| Compound | Space group | Method | Result |
|---|---|---|---|
| Nb4Ba5O15 | P-3m1 | revPBE+D3 | high-frequency dielectric constant 5.01 |
| AgAlSi2O6 | C2/c | HSE06 hybrid DFT | high-frequency dielectric constant 2.64; refractive index n 1.62; optical birefringence 0.045; sub-gap reflectivity R 0.057; electronic polarisability 11.0 Å³ per formula unit |
| SrFeC2O6 | P-1 | HSE06 hybrid DFT | high-frequency dielectric constant 2.79; refractive index n 1.67; optical birefringence 0.195; sub-gap reflectivity R 0.063; electronic polarisability 10.6 Å³ per formula unit |
| CsVO(PO4) | P212121 | HSE06 hybrid DFT | high-frequency dielectric constant 2.58; refractive index n 1.61; optical birefringence 0.049; sub-gap reflectivity R 0.054; electronic polarisability 11.4 Å³ per formula unit |